Simulation summary

With hybrid DFT (HSE06), we obtain for CaMg5Sn6 (space group C2/m) a near-Fermi-level density of states (DOS, window half-width ≈ 0.4 eV) of 0.368 states/eV per atom.